According to r²SCAN+rVV10, Li9Ni2O4F5 (Immm) has a volume of the unit cell (40 atoms) of 338.4 Å³.
At the r²SCAN+U level, Ba2MnTcO6 (Fm-3m) shows a unit-cell volume (40 atoms) of 543.2 Å³.
According to r²SCAN+rVV10, HgCd2Te2Se (Cmc21) has a cell volume V of 781.9 Å³ and a number of formula units Z of 4.
According to r2SCAN, Sr2CaZn4Ga3 (P-4m2) has a conventional cell volume of 225.4 Å³ and a number of formula units Z of 1.
At the PBE level, MnGeO3 (R3c) shows a conventional cell volume (hexagonal axes) of 311.5 Å³ and a number of formula units Z of 6.
At the PBEsol level, Cu2Pt3 (P-3m1) shows a unit cell volume (5 atoms) of 73.23 Å³.
According to r²SCAN+rVV10, KLiAgSbS4 (P-421m) has a unit cell volume (Z = 2) of 384.8 Å³ and a volume per atom of 24.05 Å³.
According to PET-OMat-S (machine-learned potential), VSn3O8 (P2) has a volume of the conventional unit cell of 142.0 Å³ and a number of atoms in the cell of 12.
At the PBEsol level, ordered Hf0.5Zr0.5O2 (I-4m2) shows a unit cell volume of 168.7 Å³ and a number of atoms in the cell of 12.
According to r²SCAN+D4, FrAc2SbTe2 (P63/mmc) has a cell volume of 530.9 Å³ and a number of formula units Z of 2.
According to vdW-DF3-opt2, PbLa2Se3 (P-3m1) has a conventional cell volume (Z = 1) of 171.8 Å³.
According to r²SCAN+rVV10, Y5Ga2Bi2 (Cmce) has a unit-cell volume of 982.4 Å³ and a number of formula units Z of 4.
According to PBEsol, TaMo3CN (Cm) has a conventional cell volume (12 atoms) of 148.3 Å³.
According to vdW-DF3-opt2, ordered Cd0.25Zn0.75O (R3m) has a cell volume V (hexagonal axes, 24 atoms) of 312.2 Å³.
According to PBE+U, LiFeRhO4 (Imma) has a cell volume V (28 atoms) of 308.0 Å³ and a volume per atom of 11.00 Å³.
At the PBE+D3(BJ) level, AlScO3 (P3m1) shows a unit cell volume of 55.73 Å³ and a number of formula units Z of 1.
At the r2SCAN level, TaMo4 (I4/m) shows a volume of the conventional unit cell (Z = 2) of 160.4 Å³.
According to PET-MAD-S 1.6 (machine-learned potential), TiNbRh6Pb4 (Cmmm) (remark: doubtful: it relaxed to a cell whose proportions differ from the given one's by over 8%) has a unit cell volume of 429.8 Å³ and a number of atoms in the cell of 24.
At the r2SCAN level, Y3BeB5 (P-62m) shows a volume of the conventional unit cell of 115.5 Å³ and a number of atoms in the cell of 9.
At the optB86b-vdW level, γ-Ni shows a volume of the conventional unit cell of 42.39 Å³ and a number of atoms in the cell of 4.
According to PBEsol, Ni3AuCu2Sn2 (Amm2) has a unit cell volume (Z = 2) of 223.1 Å³ and a volume per atom of 13.94 Å³.
At the HSE06 level, Tl3FeO6 (R-3) shows a unit cell volume (hexagonal axes, 60 atoms) of 805.8 Å³.
At the r2SCAN level, Ga3PBi2 (P4/mmm) shows a unit-cell volume (6 atoms) of 135.1 Å³ and a volume per atom of 22.52 Å³.
At the MACE-MPA-0 (machine-learned potential) level, CrMnO4 (Cmcm) (remark: not the ground state) shows a unit cell volume of 328.0 Å³ and a number of atoms in the cell of 24.